{"formula": "S3Cl2", "sg": "C2/c", "xc": "r²SCAN+rVV10", "formation energy [eV/atom]": -0.17}
{"formula": "GaLuRu", "sg": "Pnma", "xc": "DFT (r2SCAN)", "formation energy [eV/atom]": -0.58}
{"formula": "Ca3YH9", "sg": "Pm-3m", "xc": "DFT (PBE)", "formation energy [eV/atom]": -0.51}
{"formula": "B4F13Li", "sg": "P1", "xc": "DFT (r2SCAN)", "formation energy [eV/atom]": -3.04}
{"formula": "In4S4SnTe", "sg": "R3m", "xc": "r²SCAN+rVV10", "formation energy [eV/atom]": -0.57}
{"formula": "Al2B2CaO7", "sg": "P-6", "xc": "DFT (r2SCAN)", "formation energy [eV/atom]": -3.07}
{"formula": "B2Lu2N", "sg": "R-3m", "xc": "DFT (r2SCAN)", "formation energy [eV/atom]": -1.24}
{"formula": "Al2NiZr5", "sg": "I4/mcm", "xc": "r²SCAN+rVV10", "formation energy [eV/atom]": -0.34}
{"formula": "Cl6Cs2Fe", "sg": "I4/mmm", "xc": "r²SCAN+rVV10", "formation energy [eV/atom]": -1.64}
{"formula": "Fe3O4", "sg": "Cmmm", "xc": "DFT (r2SCAN)", "formation energy [eV/atom]": -1.59, "lab value": "Fe3O4 (magnetite, Fd-3m): formation enthalpy = -1118.4 kJ/mol (298.15 K)"}
{"formula": "SiGe", "sg": "Imm2", "xc": "DFT (PBE)", "formation energy [eV/atom]": 0.13}
{"formula": "Ti2Ni3", "sg": "I4/mmm", "xc": "DFT (r2SCAN)", "formation energy [eV/atom]": -0.41}
{"formula": "MgOsH8", "sg": "I-42m", "xc": "DFT (r2SCAN)", "formation energy [eV/atom]": -0.03}
{"formula": "MoRuTi2", "sg": "P4/mmm", "xc": "DFT-LDA", "formation energy [eV/atom]": -0.42}
{"formula": "BaMn4GeSe3", "sg": "Amm2", "xc": "DFT (r2SCAN)", "formation energy [eV/atom]": -0.88}
{"formula": "Br2Cu3O4Tl4", "sg": "P4/mmm", "xc": "r²SCAN+rVV10", "formation energy [eV/atom]": -0.74}
{"formula": "ZrH (zirconium monohydride)", "sg": "P4/nmm", "xc": "vdW-DF3-opt2", "formation energy [eV/atom]": -0.38}
{"formula": "filled skutterudite Ru4Sb12Sr", "xc": "DFT (r2SCAN)", "formation energy [eV/atom]": -0.36}
{"formula": "CuBF4 (copper(I) tetrafluoroborate)", "sg": "Cmcm", "xc": "DFT (r2SCAN)", "formation energy [eV/atom]": -2.40}
{"formula": "FeThRuO6", "sg": "P21/m", "xc": "r²SCAN+U", "formation energy [eV/atom]": -2.27}
{"formula": "HfSnSi2O8", "sg": "I-4m2", "xc": "SCAN", "remark": "doubtful: it includes the strain energy of another functional's geometry", "formation energy [eV/atom]": -2.95}
{"formula": "GeInS", "sg": "R-3m", "xc": "r²SCAN+rVV10", "formation energy [eV/atom]": -0.46}
{"formula": "InK2Se4Ta", "sg": "I-42m", "xc": "r²SCAN+rVV10", "formation energy [eV/atom]": -1.06}
{"formula": "SiBCP", "sg": "R3m", "xc": "DFT (PBE)", "formation energy [eV/atom]": -0.22}
{"formula": "cubic perovskite strontium ferrate(IV)", "sg": "Pm-3m", "xc": "DFT (r2SCAN)", "formation energy [eV/atom]": -2.28}
{"formula": "C2PtRb2", "sg": "P-3m1", "xc": "DFT (r2SCAN)", "formation energy [eV/atom]": -0.16}
{"formula": "O11S3Sr2", "sg": "P1", "xc": "r²SCAN+rVV10", "formation energy [eV/atom]": -2.14}
{"formula": "1T-titanium diselenide", "xc": "r²SCAN+rVV10", "formation energy [eV/atom]": -1.30}
{"formula": "Cl12Cs2Mn3", "sg": "P-4m2", "xc": "DFT (PBE)", "formation energy [eV/atom]": -1.18}
{"formula": "Hf3In", "sg": "R3m", "xc": "DFT (r2SCAN)", "formation energy [eV/atom]": -0.08}
{"formula": "H6K2Ti", "sg": "P-62m", "xc": "DFT (r2SCAN)", "formation energy [eV/atom]": -0.31}
{"formula": "TaNbN", "sg": "P3m1", "xc": "DFT (PBEsol)", "formation energy [eV/atom]": -0.95}